Calculated properties

DFT-HSE06 predicts that K2Te2 (dipotassium ditelluride) in P6_3/mmc has a theoretical minimum vertical gap between the valence and conduction bands of 1.45 eV and a bandgap calculated with spin–orbit coupling (SOC) of 1.18 eV.

DFT-HSE06 predicts that La9ErO15 in P1 (remark: 4f levels left out) has a theoretical band-gap energy of 5.32 eV.

r2SCAN+rVV10 gives C14H20CaO2 in Fdd2 a calcium electric field gradient (V_zz) of 2.35 ×10²¹ V/m², an EFG asymmetry parameter η at the Ca site of 0.17, a Ca quadrupolar coupling constant C_Q (absolute value) of 2.32 MHz, a highest Ca NQR frequency of 0.496 MHz, an oxygen electric field gradient (V_zz) of -19.0 ×10²¹ V/m² and an EFG asymmetry parameter η at the O site of 0.83.

DFT-r2SCAN gives Ba2ZnAl2 in Immm a worst-axis ρ_0λ of 165 ×10⁻¹⁶ Ω m² and a spin polarization of the current of 9 %.

DFT-PBEsol predicts that ZrTaGa in P4/nmm has an electronic density of states near the Fermi level (within about 0.2 eV) of 0.798 states/eV per atom, a stiffness matrix element C11 of 172.2 GPa, a stiffness matrix element C12 of 175.8 GPa, a stiffness matrix element C13 of 80.50 GPa, a stiffness matrix element C33 of 300.6 GPa and a stiffness matrix element C44 of 71.62 GPa.

HSE06+SOC predicts that electrons in D024 HfPt3 in P63/mmc has a Seebeck coefficient at 900 K and a carrier concentration of 1e+18 cm⁻³ of 1 μV/K, a Seebeck coefficient at 900 K and a carrier concentration of 1e+19 cm⁻³ of 1 μV/K, a Seebeck coefficient at 900 K and a carrier concentration of 1e+20 cm⁻³ of -2 μV/K and a Seebeck coefficient at 900 K and a carrier concentration of 1e+21 cm⁻³ of -17 μV/K.

HSE06+SOC predicts that the Ge/ZnS1−xSex (x = 0.9375) heterojunction, (110) orientation, at the in-plane lattice constant of GaAs (remark: this method failed a lab check: barrier for electrons) has a CBO (ZnS0.0625Se0.9375 − Ge) of 0.0386 eV.

DFT-r2SCAN gives K2Ni12As7 in P-6 a Re(ε) at 633 nm of -6.2 and an imaginary permittivity ε″ at 633 nm of 18.

DFT-r2SCAN predicts that CaZrNi10 in Pmmm has a Zr quadrupolar coupling constant C_Q (absolute value) of 39.0 MHz and a highest Zr NQR frequency of 11.7 MHz.

r2SCAN+rVV10 predicts that MnFeSe2 in P-4m2 has a net spin moment of 0.00 Bohr magnetons per atom.

PET-MAD-S 1.6 (machine-learned potential) gives CuAgV2O6 in Immm a polycrystalline shear modulus in the Voigt-Reuss-Hill approximation of 103.5 GPa, a Hill Young's modulus E_H of 269.7 GPa, a maximum phonon frequency at Γ (simulation cell) of 696.7 1/cm, a Poisson's ratio (Voigt–Reuss–Hill average) of 0.303, a v_L (polycrystal) of 7.636 km s⁻¹ and a polycrystalline shear wave velocity of 4.061 km s⁻¹.

PBEsol+SOC predicts that FeMnAl2 in P4/mmm has an electronic density of states near the Fermi level (within about 0.2 eV) of 0.837 states/eV per atom, a largest on-site spin moment of 2.176 μB and a magnitude of the largest atomic orbital magnetic moment of 0.041 μB.